Computed values

PET-OMat-S+D3(BJ) (machine-learned potential) run on Sn2SSe3 (P3m1) finished: volume of the unit cell = 149.0 Å³, number of atoms in the cell = 6
PBE+D3(BJ) run on BiScSTe2 (R3m) finished: unit cell volume (hexagonal axes, 15 atoms) = 411.9 Å³
r2SCAN-L run on RuPtNiAl3 (P4mm) finished: conventional cell volume = 79.49 Å³, number of formula units Z = 1
r²SCAN run on orthorhombic inverse perovskite Ca3SiO (Pnma) finished: unit cell volume (Z = 4) = 414.2 Å³
HSE06+D3 run on In2Te2BrI (Cm) finished: volume of the conventional unit cell = 473.1 Å³, number of formula units Z = 2
LDA run on lanthanum yttrium oxide (P3m1) finished: unit cell volume (Z = 1) = 71.34 Å³
r²SCAN run on MnCoGa (I4mm) finished: volume of the conventional unit cell (6 atoms) = 76.80 Å³
r²SCAN run on copper(I) nitride (Pm-3m) finished: unit cell volume = 54.63 Å³, number of formula units Z = 1
PBE+D3(BJ) run on Cd2PCl (P3m1) finished: cell volume V (Z = 1) = 111.0 Å³
PBEsol run on Fe3NiB2 (Fmm2) finished: cell volume (24 atoms) = 207.9 Å³
EAM (force field) run on Co3Pd (C2/m) finished: cell volume V = 98.16 Å³, number of atoms in the cell = 8
HSE06 run on CsRb4I5 (Immm) finished: unit-cell volume = 1065 Å³, number of formula units Z = 2, volume per atom = 53.26 Å³
LDA run on Cs3Cl2Br (P-6m2) finished: cell volume (6 atoms) = 239.8 Å³
r²SCAN run on Ba3InN3 (P6_3/m) finished: volume of the unit cell = 337.8 Å³, number of formula units Z = 2
r²SCAN run on LaPt4Zn (Cmmm) finished: cell volume (12 atoms) = 219.5 Å³
r2SCAN+U run on monoclinic cupric oxide finished: cell volume V = 84.88 Å³, number of formula units Z = 4
r²SCAN run on YAgGe (P-62m) finished: unit cell volume (Z = 3) = 185.9 Å³
r²SCAN run on FeCr3N4 (P4/mmm) finished: cell volume (Z = 1) = 72.00 Å³
r²SCAN run on potassium strontium carbonate fluoride (P-6m2) finished: cell volume (7 atoms) = 112.3 Å³
r²SCAN run on Y2TeO6 (P321) finished: cell volume = 369.1 Å³, number of formula units Z = 3, volume per atom = 13.67 Å³
PBEsol run on CaCu5-type ThCo5 finished: cell volume V (Z = 1) = 81.11 Å³
PBEsol run on ScInAlN3 (Cm) finished: cell volume (24 atoms) = 260.3 Å³, volume per atom = 10.85 Å³
PBE run on IrRh2Sn (I4/mmm) finished: cell volume V = 125.9 Å³, number of atoms in the cell = 8
r²SCAN run on α-bismuth triborate (C2) finished: unit cell volume = 226.6 Å³, number of atoms in the cell = 20